Crystal, Symmetry, Method, Width of the photon-energy range with hyperbolic dispersion [eV], Mean imaginary dielectric constant ε₂ due to interband transitions at wavelengths of 800 to 2500 nm
Zn2CuHf, No. 63, r2SCAN, 0.00, 34